DFT results

Ba2HfZrS6 (space group Fm-3m); DFT-HSE06; theoretical E$_{g}$ (direct) 1.31 eV; theoretical energy gap including spin-orbit interaction 1.26 eV; theoretical SOC-corrected minimum direct gap 1.26 eV
MgSO$_{4}$ (space group R-3c, no. 167); DFT-r2SCAN; G 45 GPa; Young's modulus 117 GPa
K$_{3}$CaAs$_{2}$O$_{8}$ (space group C2/m, no. 12); DFT-r2SCAN; volume 15.9 Å^3/atom
Pt$_{4}$YSr$_{2}$Ge$_{3}$ (space group P-4m2, no. 115); DFT-r2SCAN; enthalpy of formation -0.93 eV per atom